Computed values

r2SCAN meta-GGA gives Zr3Al2O in P4132 a volume of the unit cell of 400.1 Å³ and a number of formula units Z of 4.

r2SCAN meta-GGA gives Co3Sn2Ge in P6/mmm a cell volume V (6 atoms) of 97.50 Å³ and a volume per atom of 16.25 Å³.